Computed values

r2SCAN + spin-orbit coupling gives hole transport in La2Ti2O5Se2 in C2/m (remark: The undoped crystal's own electrons and holes change the coefficient by 10 μV/K or more up to 10¹⁸ per cm³ at 900 K, and the second set's often at heavier doping and lower temperature too. Those values hang on the gap, and on giving electrons and holes the same relaxation time. r2SCAN usually makes a gap too narrow. HSE06 gives these bands a gap of 1.50 eV) a highest power factor over relaxation time (300 K) of 4.4 ×10¹⁰ W/(m K² s), a highest power factor over relaxation time (600 K) of 8.0 ×10¹⁰ W/(m K² s) and a highest power factor over relaxation time (900 K) of 15 ×10¹⁰ W/(m K² s).

r2SCAN+rVV10 gives amorphous Ti88Al12 oxide (remark: a learned potential made the glass) a density of 3.82 g/cm³.